Sr4N2S in Cmcm; r2SCAN meta-GGA; constant-volume heat capacity at 50 K 50.4 J/(mol K); constant-volume heat capacity at 100 K 105.0 J/(mol K); constant-volume heat capacity at 200 K 147.7 J/(mol K); constant-volume heat capacity at 298 K 161.0 J/(mol K); constant-volume heat capacity at 600 K 170.8 J/(mol K); constant-volume heat capacity at 1000 K 173.6 J/(mol K)
CoGaGe in P4/nmm; r2SCAN meta-GGA; constant-volume heat capacity at 50 K 16.2 J/(mol K); constant-volume heat capacity at 100 K 44.4 J/(mol K); constant-volume heat capacity at 200 K 64.8 J/(mol K); constant-volume heat capacity at 298 K 69.9 J/(mol K); constant-volume heat capacity at 600 K 73.5 J/(mol K); constant-volume heat capacity at 1000 K 74.4 J/(mol K)
Ag3CrF7 in Cm; r2SCAN+U; constant-volume heat capacity at 50 K 77 J/(mol K); constant-volume heat capacity at 100 K 144 J/(mol K); constant-volume heat capacity at 200 K 214 J/(mol K); constant-volume heat capacity at 298 K 242 J/(mol K); constant-volume heat capacity at 600 K 265 J/(mol K); constant-volume heat capacity at 1000 K 271 J/(mol K)
CeFeGe3 in I4mm; r2SCAN meta-GGA; constant-volume heat capacity at 50 K 41.0 J/(mol K); constant-volume heat capacity at 100 K 82.5 J/(mol K); constant-volume heat capacity at 200 K 110.0 J/(mol K); constant-volume heat capacity at 298 K 117.5 J/(mol K); constant-volume heat capacity at 600 K 123.0 J/(mol K); constant-volume heat capacity at 1000 K 124.0 J/(mol K)
CsMgCl3 in P63/mmc; r2SCAN+rVV10; constant-volume heat capacity at 50 K 45.5 J/(mol K); constant-volume heat capacity at 100 K 82.5 J/(mol K); constant-volume heat capacity at 200 K 109.5 J/(mol K); constant-volume heat capacity at 298 K 117.5 J/(mol K); constant-volume heat capacity at 600 K 123.0 J/(mol K); constant-volume heat capacity at 1000 K 124.0 J/(mol K)
Ca2NiTiO6 in R-3; r2SCAN+U; constant-volume heat capacity at 50 K 22 J/(mol K); constant-volume heat capacity at 100 K 73 J/(mol K); constant-volume heat capacity at 200 K 151 J/(mol K); constant-volume heat capacity at 298 K 192 J/(mol K); constant-volume heat capacity at 600 K 232 J/(mol K); constant-volume heat capacity at 1000 K 243 J/(mol K)
Cr2ZrS4 in C2/m; r2SCAN meta-GGA; constant-volume heat capacity at 50 K 26.6 J/(mol K); constant-volume heat capacity at 100 K 83.3 J/(mol K); constant-volume heat capacity at 200 K 140.0 J/(mol K); constant-volume heat capacity at 298 K 157.5 J/(mol K); constant-volume heat capacity at 600 K 170.1 J/(mol K); constant-volume heat capacity at 1000 K 172.9 J/(mol K)
Ca4BiNTe in Cmcm; r2SCAN+rVV10; constant-volume heat capacity at 50 K 55.3 J/(mol K); constant-volume heat capacity at 100 K 108.5 J/(mol K); constant-volume heat capacity at 200 K 148.4 J/(mol K); constant-volume heat capacity at 298 K 161.0 J/(mol K); constant-volume heat capacity at 600 K 170.8 J/(mol K); constant-volume heat capacity at 1000 K 173.6 J/(mol K)
Cr3Si-type Mo3Si; r2SCAN meta-GGA; constant-volume heat capacity at 50 K 11.6 J/(mol K); constant-volume heat capacity at 100 K 45.6 J/(mol K); constant-volume heat capacity at 200 K 78.8 J/(mol K); constant-volume heat capacity at 298 K 89.6 J/(mol K); constant-volume heat capacity at 600 K 97.2 J/(mol K); constant-volume heat capacity at 1000 K 98.8 J/(mol K); vs measured: heat capacity 22.219 cal/(mol K) (298 K)
Mg3Mn2Al18 in Fd-3m; r2SCAN meta-GGA; constant-volume heat capacity at 50 K 69 J/(mol K); constant-volume heat capacity at 100 K 260 J/(mol K); constant-volume heat capacity at 200 K 451 J/(mol K); constant-volume heat capacity at 298 K 513 J/(mol K); constant-volume heat capacity at 600 K 557 J/(mol K); constant-volume heat capacity at 1000 K 568 J/(mol K)
TbVO4 in I41/amd; r2SCAN meta-GGA; constant-volume heat capacity at 50 K 18.6 J/(mol K); constant-volume heat capacity at 100 K 51.6 J/(mol K); constant-volume heat capacity at 200 K 90.6 J/(mol K); constant-volume heat capacity at 298 K 111.0 J/(mol K); constant-volume heat capacity at 600 K 136.2 J/(mol K); constant-volume heat capacity at 1000 K 144.0 J/(mol K)
C14H26CoO6 in P-1; r2SCAN+rVV10; constant-volume heat capacity at 50 K 89 J/(mol K); constant-volume heat capacity at 100 K 202 J/(mol K); constant-volume heat capacity at 200 K 334 J/(mol K); constant-volume heat capacity at 298 K 432 J/(mol K); constant-volume heat capacity at 600 K 691 J/(mol K); constant-volume heat capacity at 1000 K 879 J/(mol K)
ordered In0.875Al0.125Sb in F-43m; r2SCAN+rVV10; constant-volume heat capacity at 50 K 22.0 J/(mol K); constant-volume heat capacity at 100 K 37.0 J/(mol K); constant-volume heat capacity at 200 K 45.8 J/(mol K); constant-volume heat capacity at 298 K 48.0 J/(mol K); constant-volume heat capacity at 600 K 49.4 J/(mol K); constant-volume heat capacity at 1000 K 49.8 J/(mol K)
In2CrF6 in P-1; r2SCAN+U; constant-volume heat capacity at 50 K 49.5 J/(mol K); constant-volume heat capacity at 100 K 107.1 J/(mol K); constant-volume heat capacity at 200 K 171.9 J/(mol K); constant-volume heat capacity at 298 K 196.2 J/(mol K); constant-volume heat capacity at 600 K 216.9 J/(mol K); constant-volume heat capacity at 1000 K 221.4 J/(mol K)
BiAsTeSe2 in R3m; r2SCAN+rVV10; constant-volume heat capacity at 50 K 64.0 J/(mol K); constant-volume heat capacity at 100 K 101.5 J/(mol K); constant-volume heat capacity at 200 K 118.0 J/(mol K); constant-volume heat capacity at 298 K 121.5 J/(mol K); constant-volume heat capacity at 600 K 124.0 J/(mol K); constant-volume heat capacity at 1000 K 124.5 J/(mol K)
YScS3 in Pnma; r2SCAN meta-GGA; constant-volume heat capacity at 50 K 23.0 J/(mol K); constant-volume heat capacity at 100 K 64.0 J/(mol K); constant-volume heat capacity at 200 K 102.0 J/(mol K); constant-volume heat capacity at 298 K 113.5 J/(mol K); constant-volume heat capacity at 600 K 122.0 J/(mol K); constant-volume heat capacity at 1000 K 123.5 J/(mol K)